Calculated properties

With r2SCAN meta-GGA, we obtain for PtCuZn₃Sn₂ [P6₃/mmc, #194] an energy above hull of 49 meV/atom, a cohesive energy of 3.16 eV/atom, a states at Fermi level of 0.25 per eV per atom, an unenhanced Sommerfeld coefficient of 4.13 mJ/(mol K²), a density of 9.34 g/cm³ and a formation energy with spin-orbit coupling of -0.224 eV/atom.
Calculations on gamma-eucryptite (LiAlSiO4) [Pc] with r2SCAN meta-GGA yield an isochoric heat capacity (50 K) of 9.8 J/(mol K), an isochoric heat capacity (100 K) of 34.3 J/(mol K), an isochoric heat capacity (200 K) of 79.8 J/(mol K), an isochoric heat capacity (298 K) of 109.9 J/(mol K), an isochoric heat capacity (600 K) of 150.5 J/(mol K) and an isochoric heat capacity (1000 K) of 165.2 J/(mol K). Experimentally, LiAlSiO4 (β-eucryptite) has a heat capacity of 113.3 J/(mol K) (298 K).